Q: What does r2SCAN give for Nd4MnOSe6 (P63mc) (remark: 4f levels left out)?
A: The ΔE$_{hull}$ is 18 meV per atom, the calculated density is 6.56 g/cm3 and the net magnetic moment excluding 4f moments is 0.00 μB per formula unit.